- LaPt<sub>3</sub>Au<sub>9</sub> (space group C2/m): r2SCAN meta-GGA colour CIELAB (L*) 79, colour CIELAB (a*) 1, colour CIELAB (b*) 2, colour CIELAB (C*) 2
- ScP (space group P63/mmc): r2SCAN meta-GGA colour CIELAB (L*) 70, colour CIELAB (a*) 1, colour CIELAB (b*) 0.00, colour CIELAB (C*) 1
- Pt<sub>15</sub>AlSn<sub>4</sub> (space group P4/mmm): r2SCAN meta-GGA colour CIELAB (L*) 83, colour CIELAB (a*) -2, colour CIELAB (b*) 2, colour CIELAB (C*) 3
- TiNi<sub>9</sub>Sn<sub>2</sub> (space group P4/mmm): r2SCAN meta-GGA colour CIELAB (L*) 83, colour CIELAB (a*) 0.00, colour CIELAB (b*) 6, colour CIELAB (C*) 6
- ZrAl2Si (space group I4/mmm): r2SCAN meta-GGA colour CIELAB (L*) 79, colour CIELAB (a*) 0.00, colour CIELAB (b*) -3, colour CIELAB (C*) 3
- L12 MgAg<sub>3</sub>: r2SCAN meta-GGA colour CIELAB (L*) 93, colour CIELAB (a*) 5, colour CIELAB (b*) 23, colour CIELAB (C*) 24
- Mo3Ir5 (space group Amm2): r2SCAN meta-GGA colour CIELAB (L*) 83, colour CIELAB (a*) 1, colour CIELAB (b*) -1, colour CIELAB (C*) 2
- Ag<sub>5</sub>Te<sub>6</sub> (space group C2/m): r2SCAN+rVV10 colour CIELAB (L*) 91, colour CIELAB (a*) -7, colour CIELAB (b*) 27, colour CIELAB (C*) 28
- Sc3Au4Si2 (space group C2/m): r2SCAN meta-GGA colour CIELAB (L*) 76, colour CIELAB (a*) -1, colour CIELAB (b*) 4, colour CIELAB (C*) 4
- ZrRhPtCu (space group Pmmm): r2SCAN meta-GGA colour CIELAB (L*) 83, colour CIELAB (a*) -1, colour CIELAB (b*) 0.00, colour CIELAB (C*) 1
- PtCu<sub>2</sub>Al<sub>6</sub> (space group Immm): r2SCAN meta-GGA colour CIELAB (L*) 76, colour CIELAB (a*) 27, colour CIELAB (b*) 14, colour CIELAB (C*) 30
- V<sub>2</sub>Co<sub>3</sub>Ni<sub>3</sub> (space group Pmmm): r2SCAN meta-GGA colour CIELAB (L*) 86, colour CIELAB (a*) 1, colour CIELAB (b*) -1, colour CIELAB (C*) 1
- TiIn2 (space group P4/mmm): r2SCAN meta-GGA colour CIELAB (L*) 75, colour CIELAB (a*) -2, colour CIELAB (b*) -1, colour CIELAB (C*) 2
- Sr<sub>2</sub>Au<sub>2</sub>Bi (space group P4/mbm): r2SCAN+rVV10 colour CIELAB (L*) 79, colour CIELAB (a*) -1, colour CIELAB (b*) 13, colour CIELAB (C*) 13
- Hf<sub>5</sub>Ru<sub>4</sub>Ir (space group P4/mmm): r2SCAN meta-GGA colour CIELAB (L*) 74, colour CIELAB (a*) 2, colour CIELAB (b*) 3, colour CIELAB (C*) 4
- Ba2AuZnSn2 (space group #187): r2SCAN meta-GGA colour CIELAB (L*) 74, colour CIELAB (a*) -3, colour CIELAB (b*) 23, colour CIELAB (C*) 23